DFT results

PET-MAD-S 1.6 (machine-learned potential) gives tetragonal SnP a unit cell volume of 89.47 Å³ and a number of atoms in the cell of 4.
MACE-MPA-0+D3(BJ) (machine-learned potential) gives Ba4HfSnPb2O12 in No. 139 a unit cell volume (40 atoms) of 611.8 Å³.
r²SCAN+U predicts that NbMoO4 in No. 29 has a unit cell volume of 288.5 Å³, a number of atoms in the cell of 24 and a volume per atom of 12.02 Å³.
r2SCAN meta-GGA predicts that Cu3Au-type TiPt3 has a unit cell volume of 60.27 Å³ and a number of atoms in the cell of 4.
rVV10 predicts that Cu2S3 in No. 166 has a unit cell volume (hexagonal axes, 15 atoms) of 239.3 Å³.
BEEF-vdW predicts that MnGaGe in No. 129 (remark: doubtful) has a unit cell volume (6 atoms) of 92.79 Å³ and a volume per atom of 15.46 Å³.
r2SCAN meta-GGA gives CaTa11Si24 in C2 a unit cell volume (Z = 2) of 1058 Å³ and a volume per atom of 14.69 Å³.
GGA-PBE gives InAlPSb in No. 160 a unit cell volume (hexagonal axes, 12 atoms) of 334.6 Å³.
r2SCAN meta-GGA predicts that β-Zn2V2O7 in No. 12 has a unit cell volume (Z = 2) of 266.4 Å³ and a volume per atom of 12.11 Å³.
GGA-PBEsol gives Mg3Ag13 in No. 99 a unit cell volume (16 atoms) of 269.5 Å³.
MS1 predicts that Ba2ZnCd in No. 225 has a unit cell volume (16 atoms) of 580.7 Å³.
PET-OMat-S (machine-learned potential) gives CoNi2Si6 in No. 71 a unit cell volume (Z = 2) of 234.8 Å³.
GGA-PBEsol predicts that Hf5Nb3C8 in No. 123 has a unit cell volume (16 atoms) of 187.8 Å³.
r²SCAN+rVV10 gives Ta4Pd in No. 69 a unit cell volume (Z = 4) of 345.4 Å³ and a volume per atom of 17.27 Å³.
r2SCAN meta-GGA gives Ca4Zr5Te4O26 in No. 5 a unit cell volume (Z = 2) of 1041 Å³.
SevenNet-l3i5 (machine-learned potential) gives BaSrPb2O6 in P4/mmm a unit cell volume of 161.7 Å³ and a number of atoms in the cell of 10.
r2SCAN meta-GGA predicts that Ga5As2PS3 in No. 25 has a unit cell volume (11 atoms) of 245.9 Å³.
GGA-PBE predicts that TiNbAl2 in Pmmm has a unit cell volume (4 atoms) of 65.97 Å³.
r²SCAN+U gives Sr4Co2O7 in No. 12 a unit cell volume (26 atoms) of 359.1 Å³.
GGA-PBEsol predicts that BaRuFeO6 in P312 (remark: doubtful) has a unit cell volume (9 atoms) of 124.0 Å³.
PET-OMat-S (machine-learned potential) gives HfTaN2 in No. 123 a unit cell volume of 44.78 Å³, a number of formula units Z of 1 and a volume per atom of 11.20 Å³.
GGA-PBE predicts that Fe in No. 225 (remark: doubtful) has a unit cell volume (4 atoms) of 41.24 Å³.
r2SCAN meta-GGA gives Nb3TeS in P21/m a unit cell volume (10 atoms) of 202.6 Å³.
optB88-vdW gives RbTlIn2I2Cl2 in No. 10 a unit cell volume of 323.1 Å³ and a number of atoms in the cell of 8.
HSEsol predicts that CaBePH in No. 156 has a unit cell volume (4 atoms) of 52.63 Å³.
MACE-MPA-0 (machine-learned potential) predicts that HfTi4V2N7 in No. 160 has a unit cell volume (hexagonal axes) of 405.4 Å³ and a number of formula units Z of 3.
GFN1-xTB (tight binding) predicts that GeSi2 in No. 8 has a unit cell volume of 546.7 Å³ and a number of atoms in the cell of 24.
r2SCAN meta-GGA gives SrIr2Ge in No. 166 a unit cell volume (hexagonal axes, 36 atoms) of 663.5 Å³.
r²SCAN+rVV10 gives K3SbBr6 in P21/c a unit cell volume of 691.8 Å³ and a number of formula units Z of 2.
r2SCAN meta-GGA gives La8FeCu2 in C2/m a unit cell volume (22 atoms) of 687.3 Å³ and a volume per atom of 31.24 Å³.
r2SCAN meta-GGA gives Zr3TaOs3Si2 in P-62m a unit cell volume (Z = 1) of 152.8 Å³ and a volume per atom of 16.98 Å³.
r²SCAN+rVV10 predicts that Ca3Y in No. 129 has a unit cell volume (8 atoms) of 319.1 Å³.